Calculated properties

According to HSE06+D3(BJ), S$_{2}$Zr in No. 166 has a frequency of the lowest Γ-point optical mode (negative values denote imaginary frequencies) of 173.3 cm-1. According to r2SCAN+SOC, CoMnSi$_{4}$ in No. 123 has a magnetization M of 0.19 μB/atom.